Computed values

compound & space group & system & theory & remark & result \\
\hline
monoclinic hafnium germanate (HfGeO4) & C2/m, #12 & - & r²SCAN & - & frequency of the lowest Γ-point optical mode (negative values denote imaginary frequencies) 79.59 cm^-1 \\
trigonal MgAl2C2(0001)/tetragonal RbAgO(100) heterointerface & - & - & r2SCAN+rVV10 with HSE06 band edges & - & valence band step from RbAgO to MgAl2C2 2.10 eV; conduction band step from RbAgO to MgAl2C2 1.74 eV \\
Fe(SO4)F & P-1 & - & r2SCAN+U shifted to the HSE06 gap & - & n∞ 1.75; high-frequency dielectric constant 3.07; n(589 nm) 1.80; birefringence Δn at long wavelengths 0.061; Δn at 589 nm 0.084; Abbe no. 19 \\
monoclinic Sc2TaC3 & C2/m, #12 & - & r²SCAN & - & DOS at EF with SOC 0.40 per eV per atom; cohesive energy Ec including the spin-orbit interaction 7.08 eV/atom \\
amorphous Si3N4 & - & interstitial Ag & HSE & this method missed its lab check in oxides; a learned potential made the glass & σ of the vertical level E − EV over sites, q = 0 → +1 0.65 eV; σ of the vertical level E − EV over sites, q = 0 → -1 0.42 eV \\
hexagonal BaPdPtAu3 & P-6m2, #187 & - & r²SCAN & - & absolute value of the nuclear quadrupole coupling constant of palladium 109 MHz; Pd NQR frequency ν_NQR (highest line) 32.6 MHz \\
tetragonal ZrCu5Ga & P4/mmm, #123 & - & r2SCAN+SOC & - & average volume per atom 14.5 A^3/atom \\
amorphous La85Ta9Hf6 oxide & - & - & r2SCAN+rVV10 & a learned potential made the glass & density ρ 6.554 g/cm³; Young's modulus of elasticity 81.831 GPa; average cation coordination number 6.413; bond length (mean) 2.405 angstrom; energy of formation -3.638 eV/atom \\
RbBeAs & P63/mmc & - & PET-OMAD-S (machine-learned potential) & - & average volume per atom 23.8 A^3/atom \\
orthorhombic Zr6AlC4 & Cmcm, #63 & - & r²SCAN & - & compression modulus 169 GPa \\
Cs2CaCdBi2 & P-4m2 & - & r2SCAN+rVV10 & - & closest Ca–Bi contact distance 3.13 angstrom; closest Cd–Bi contact distance 3.13 angstrom; closest Cs–Bi contact distance 3.93 angstrom \\
orthorhombic Cs2SiP2 & Ibam, #72 & - & r2SCAN+SOC & - & intrinsic thermopower at 900 K with a scattering rate proportional to the density of states 420 μV/K \\
AlTaO4 & Pbcn & O vacancy, site 8d at 0.23 0.19 0.08, in the growth that favours it most & r2SCAN with HSE06 band edges & further charges may be stable & ΔEf(q = +2) with the Fermi energy at the VBM -5.29 eV; ΔEf(q = +1) with the Fermi energy at the VBM -1.52 eV; ΔEf(q = 0) with the Fermi energy at the VBM 2.60 eV \\
monoclinic IrSb2 & P2_1/c, #14 & substitutional selenium impurity at the antimony site (SeSb), Wyckoff position 4e at (0.16, 0.64, 0.32) & r2SCAN with HSE06 band edges & further charges may be stable & transition level (+/−) above Ev 0.59 eV; transition level (+/−) below Ec 0.17 eV \\
monoclinic Ca2IrInO6 & C2/m, #12 & cell parameters taken from Sr2IrInO6 & vdW-DF-C09 & - & DOS within ~0.2 eV of EF 0.512 states/eV per atom; spin polarisation near the Fermi level -66.17 %; maximum spin magnetic moment on a single atom 1.010 Bohr magnetons \\
orthorhombic Li2MgGeS4 & Pmn2_1, #31 & - & HSE & - & computed lowest direct bandgap 3.90 eV; computed energy gap including spin-orbit interaction 3.85 eV \\
tetragonal BaMgIrAl2 & P4/mmm, #123 & - & r²SCAN & - & formation enthalpy -0.54 eV/atom \\
orthorhombic TiRhP & Pnma, #62 & - & r²SCAN & - & volume-normalised absorption cross-section of a small spherical particle in water over 400–700 nm 12 μm²/μm³; volume-normalised absorption cross-section of a small spherical particle in water over 700–1350 nm 3.1 μm²/μm³ \\
rhombohedral InAlPSb & R3m, #160 & -1.2% biaxial strain parallel to (0001) & r²SCAN & - & κl,avg (300 K) 15.18 W/(m·K); lattice contribution to the thermal conductivity normal to the c axis at room temperature 17.01 W/(m·K); phonon thermal conductivity along the c-axis at room temperature 11.53 W/(m·K); isotropic average of the lattice thermal conductivity tensor at room temperature in the absence of isotopic disorder 15.25 W/(m·K) \\
Nb3Te2Br4 & C2/m & (100) surface & r2SCAN+D4 & - & γ_surf 0.10 J/m2 \\
monoclinic ZrO2 & P21/c & Ca on Zr's site next to Si on Zr's site & r²SCAN & - & metastable double acceptor level (−/2−) above Ev 0.64 eV \\
rhombohedral CaAg9Bi2 & R-3m, #166 & - & r²SCAN & - & ρλ product along the least favorable axis 20.8 ×10⁻¹⁶ Ω m² \\
tetragonal La2FeAlO6 & P4/mmm, #123 & - & HSE06+BSE & doubtful & lowest direct exciton binding energy 0.548 eV; refractive index at 589 nm including excitonic effects 2.161 \\
monoclinic V2Pd8Sn & C2/m, #12 & - & r²SCAN & - & magnetization M 0.00 μB/atom \\
morinite (NaCa2Al2(PO4)2(OH)F4·2H2O) & - & 300 K & r²SCAN & - & median mean free path of heat-carrying phonons 15 nm; median heat-carrier speed 3.3 km/s; median heat-carrier lifetime 5.0 ps \\
trigonal SiPF & P3m1, #156 & - & r2SCAN+rVV10 & - & layer strain upon isolation from the bulk 0.0 %; bulk interlayer spacing 5.35 angstrom; shortest interlayer contact 3.47 angstrom \\
monoclinic Sr2Ca2CuCo3O12 & Pm, #6 & - & r2SCAN+U & - & DOS at the Fermi level 0.21 per eV per atom \\
tetragonal BiOBr(001)/orthorhombic Sr2Nb2O7(010) heterointerface & - & - & r2SCAN+rVV10 with HSE06 band edges & - & valence band step from Sr2Nb2O7 to BiOBr -0.0218 eV; conduction band step from Sr2Nb2O7 to BiOBr -1.28 eV \\
hexagonal La3Pd5 & P-62m, #189 & - & r²SCAN & - & imaginary dielectric function ε2 (interband only) at 0.5 eV 83; imaginary dielectric function ε2 (interband only) at 0.75 eV 53; imaginary dielectric function ε2 (interband only) at 1 eV 23; imaginary dielectric function ε2 (interband only) at 1.25 eV 16; imaginary dielectric function ε2 (interband only) at 1.5 eV 13; imaginary dielectric function ε2 (interband only) at 2 eV 15 \\
trigonal SrMgCoF6 & P-31c, #163 & (10-10) surface, terminated by Co (out of MgCo) over a half-occupied layer of F, a half-occupied layer of F, Mg (out of MgCo) and Sr2F4, from the bulk band edges & HSE & - & surface ionisation energy 6.61 eV \\
GaN(0001)/ScPd3 interface & - & - & r²SCAN & - & interfacial energy per unit area (γ_int) 0.95 J/m2 \\
orthorhombic Ti3B4(001)/cubic Li2Te(110), fit 2 & - & - & r2SCAN+rVV10 & this method failed a lab check: work of separation & interfacial work of separation 0.922 J/m2 \\